CaPt3Al5 in Pnma; r²SCAN; Pt 5d electron count per atom (filled states): 9.1; band center ε_5d − E$_{F}$ of occupied Pt states: -4.24 eV; Al 3p electron count per atom (filled states): 2.2; band center ε_3p − E$_{F}$ of occupied Al states: -3.96 eV